Simulation summary

monoclinic Ba₂ZnV₂O₈(101) surface (P2₁/c) by r²SCAN+U => ΔE_ads(NH₃) at a metal/metalloid cation site -1.24 eV
orthorhombic Y₃Au₄Zn₂ (Amm2) by DFT-r2SCAN => number of 4d electrons per yttrium atom in filled states 2.3, occupied Y 4d band centre relative to EF -2.60 eV, number of 5d electrons per gold atom in filled states 9.6, occupied Au 5d band centre relative to EF -5.10 eV, number of 3d electrons per zinc atom in filled states 10, occupied Zn 3d band centre relative to EF -7.35 eV
tetragonal Ca₂PdSn₂ (P4/mbm) by DFT-r2SCAN => principal EFG component Vzz at the Ca site 1.64 ×10²¹ V/m², Ca quadrupolar asymmetry parameter ηQ 0.17, modulus of the calcium nuclear quadrupole coupling e²Qq/h 1.62 MHz, max. NQR freq. (Ca) 0.345 MHz, principal EFG component Vzz at the Pd site 2.08 ×10²¹ V/m², Pd quadrupolar asymmetry parameter ηQ 0.00
cubic IrPS (P2₁3), sulfur vacancy (V(S)) by r²SCAN with HSE06 band edges => transition level ε(+2/+1) measured from the VBM 0.81 eV, transition level ε(+2/+1) measured down from the CBM 1.90 eV, transition level ε(+1/0) measured from the VBM 0.96 eV, transition level ε(+1/0) measured down from the CBM 1.75 eV, transition level ε(0/−1) measured from the VBM 2.09 eV, transition level ε(0/−1) measured down from the CBM 0.62 eV
falottaite (MnC₂O₄·3H₂O) by DFT-HSE06 => maximum absolute local magnetic moment on Mn (atomic-sphere integration) 4.27 Bohr magnetons
amorphous Fe67Y18B15 by DFT-r2SCAN (remark: a learned potential made the glass) => density 6.357 g cm⁻³, energy of formation 0.060 eV atom⁻¹
K5DyO4 (Pmmn) by r²SCAN for the defects, against the other code's G0W0 band edges => p-type doping limit above the G0W0 VBM 1.84 eV, n-type pinning energy below the G0W0 conduction band minimum -0.13 eV
monoclinic Tl₂BaPaSe₄ (P2/m) by r²SCAN+rVV10 => net magnetic moment μ 0.12 μ_B/atom